First-principles data

1. Co2Si-type Sr2Ge: optB86b-vdW total magnetic moment per formula unit 0.00 μB
2. CaRa3N2F2 (Cm, No. 8): DFT (r2SCAN) magnetic moment 0.00 μB per formula unit
3. Ru2V2Ti2TaZr (P-4m2, No. 115): HSEsol net magnetic moment 0.00 μB per formula unit
4. B20 MnSi (P213, No. 198): MGGAC total spin moment per formula unit 2.09 μB
5. Sc3Ti3W2Zn4 intermetallic (I4/mmm, No. 139): DFT (r2SCAN) (remark: another spin order may be lower) net moment 1.11 μB/formula unit
6. Bi4MnO8 (P63mc): PBE+U (remark: another spin order may be lower) magnetic moment per formula unit 3.39 μB
7. TiCrAl6 intermetallic (P4/mmm, No. 123): hybrid DFT (HSE06) net moment per formula unit 2.52 μB
8. BeCdPo2 (I-42d): r2SCAN+rVV10 magnetic moment 0.00 μB per formula unit
9. Li2Mg2Rh2B (lithium magnesium rhodium boride) (I4/mmm, No. 139): DFT (r2SCAN) total spin moment per formula unit 0.00 μB
10. InSI (P21/c, No. 14): hybrid DFT (HSE06) magnetic moment per formula unit 0.00 μB
11. HgVO3 (C2/m): r2SCAN+rVV10 total spin moment 0.00 μB per formula unit
12. SrCd2I6 (strontium cadmium iodide) (R-3m, No. 166): HSE06+D3 total magnetic moment 0.00 μB per formula unit
13. YNiGe2 (yttrium nickel germanide) (Cmcm, No. 63): DFT (PBEsol) net magnetic moment 0.00 μB per formula unit
14. InV2Cl6 (indium vanadium chloride) (P-31m, No. 162): DFT (r2SCAN) (remark: the magnetic order is undecided) magnetic moment 5.00 μB per formula unit
15. FeNi2Bi intermetallic (I4/mmm, No. 139): r2SCAN+rVV10 (remark: the magnetic order is undecided) net magnetic moment 4.01 μB/formula unit
16. Na2SbAsSe4 (C2, No. 5): r2SCAN+rVV10 net magnetic moment per formula unit 0.00 μB
17. Li2SbS3 (P-1): DFT (r2SCAN) total magnetic moment 0.00 μB per formula unit
18. Ba2CrSe4 (barium chromium selenide) (Pnma, No. 62): r2SCAN+rVV10 magnetic moment 2.00 μB/formula unit
19. Ni2Pt2Ag5 (Immm): DFT (r2SCAN) (remark: another spin order may be lower) net moment per formula unit 1.83 μB
20. CuBr2 (copper bromide) (I-4, No. 82): rev-vdW-DF2 net magnetic moment 0.00 μB/formula unit
21. PbSb2F12 (Pa-3, No. 205): DFT (r2SCAN) total magnetic moment 0.00 μB per formula unit
22. FeCoTe4 (iron cobalt telluride) (P2/m, No. 10): r2SCAN+rVV10 (remark: other calculations of this phase find no net moment) net magnetic moment per formula unit 1.86 μB
23. ZnAl (P-6m2): DFT (PBEsol) magnetic moment 0.00 μB per formula unit
24. Fe7Ge (Im-3m): r2SCAN+rVV10 total spin moment per formula unit 18.01 μB